DFT results

BaYZn3GaO7 in P63mc
functional: r2SCAN+rVV10
unit cell volume: 354.6 Å³
number of formula units Z: 2
volume per atom: 13.64 Å³

ordered LiBr0.25Cl0.75 in Pm-3m
functional: PET-OMat-S+D3(BJ) (machine-learned potential)
cell volume: 134.8 Å³
number of atoms in the cell: 8